The Ta 4f core level of Ba5Ta4O15 (P-3m1) (reference: tantalum, in space group 229) was studied in r²SCAN, where its core-level-to-VBM binding energy difference equals 23.32 eV, its core-level shift equals 1.72 eV, its core-level shift excluding final-state screening equals -0.18 eV and its screening contribution to ΔEB equals 1.90 eV. Within HSE, the O 1s photoelectron line of orthorhombic V₂SrO₆ (No. 62) is found to have a core-level-to-VBM binding energy difference of 526.35 eV. The O 1s photoelectron line of tetragonal inverse spinel SnMg₂O₄ was studied in HSE, where its core-level-to-VBM binding energy difference equals 526.47 eV. The Cd 3d5/2 photoelectron line of cubic ordered Mg₀.₂₅Cd₀.₇₅Te (No. 215) was studied in HSE, where its core-level-to-VBM binding energy difference equals 402.04 eV. Within HSE, the Te 3d5/2 photoelectron line of chalcopyrite GaCuTe₂ is found to have a core-level-to-VBM binding energy difference of 569.73 eV. Within r²SCAN, the Sb 3d photoelectron line of cubic ordered AlSb₀.₂₅As₀.₇₅ (No. 215) (reference: antimony, in space group 166) is found to have a core-level-to-VBM binding energy difference of 526.94 eV, a core-level shift of -1.26 eV, a core-level shift excluding final-state screening of -1.93 eV and a screening contribution to ΔEB of 0.67 eV. Within HSE, the Si 2p3/2 photoelectron line of cubic Bi₄Si₃O₁₂ (No. 220) is found to have a core-level-to-VBM binding energy difference of 98.67 eV. The B 1s core level of rhombohedral B4C (R-3m) was studied in HSE, where its core-level-to-VBM binding energy difference equals 186.29 eV. Within r²SCAN, the Al 2p photoelectron line of YAG (Al₅Y₃O₁₂) (No. 230) (reference: aluminium, in space group 225) is found to have a core-level-to-VBM binding energy difference of 71.30 eV, a core-level shift of -1.40 eV, a core-level shift excluding final-state screening of -3.81 eV and a screening contribution to ΔEB of 2.41 eV. Within r²SCAN, the Ag 3d core level of AgMg2AlSe4 (I-42m) (reference: silver, in space group 225) is found to have a core-level-to-VBM binding energy difference of 367.07 eV, a core-level shift of -1.23 eV, a core-level shift excluding final-state screening of -2.37 eV and a screening contribution to ΔEB of 1.13 eV. Within r²SCAN, the O 1s photoelectron line of corundum-type Nb₂Mg₄O₉ (reference: IrO2, in space group 136) is found to have a core-level-to-VBM binding energy difference of 527.84 eV, a core-level shift of -2.16 eV, a core-level shift excluding final-state screening of -3.92 eV and a screening contribution to ΔEB of 1.76 eV. Within r²SCAN, the Se 3d photoelectron line of chalcopyrite GaCuSe₂ (reference: 2H-NbSe2, in space group 194) is found to have a core-level-to-VBM binding energy difference of 54.54 eV, a core-level shift of 1.44 eV, a core-level shift excluding final-state screening of 0.88 eV and a screening contribution to ΔEB of 0.55 eV. Within HSE, the Mg 2p3/2 core level of MgC2 (P42/mnm) is found to have a core-level-to-VBM binding energy difference of 47.99 eV. Within HSE, the Cu 2p3/2 photoelectron line of orthorhombic CuYO₃ (No. 57) is found to have a core-level-to-VBM binding energy difference of 930.80 eV. Within HSE, the Te 3d5/2 photoelectron line of tetragonal SnPbTe₂ (No. 123) is found to have a core-level-to-VBM binding energy difference of 569.63 eV. Within HSE, the Ca 2p3/2 photoelectron line of Ruddlesden-Popper Ti₂Ca₃O₇ is found to have a core-level-to-VBM binding energy difference of 342.56 eV. Within r²SCAN, the Y 3d photoelectron line of monoclinic Y₂C₃N₆ (No. 12) (reference: yttrium, in space group 194) is found to have a core-level-to-VBM binding energy difference of 156.53 eV, a core-level shift of 0.73 eV, a core-level shift excluding final-state screening of -1.37 eV and a screening contribution to ΔEB of 2.10 eV. Within r²SCAN, the Si 2p core level of Al4SiC4 (P63mc) (reference: silicon, in space group 227) is found to have a core-level-to-VBM binding energy difference of 99.86 eV, a core-level shift of 1.07 eV, a core-level shift excluding final-state screening of 0.40 eV and a screening contribution to ΔEB of 0.67 eV.